DFT results

Task: estimate the r²SCAN result for BeH4Li2 in No. 7 (spin-unpolarized).
Answer: E_f -0.32 eV atom⁻¹

Q: What does PBE give for Sb4Ta5 in No. 87?
A: The E_f is -0.16 eV atom⁻¹.

Task: estimate the PBEsol result for CoGeTi in No. 189.
Answer: E_f -0.67 eV atom⁻¹

Task: estimate the PBEsol result for NiSbTi in No. 216.
Answer: E_f -0.54 eV atom⁻¹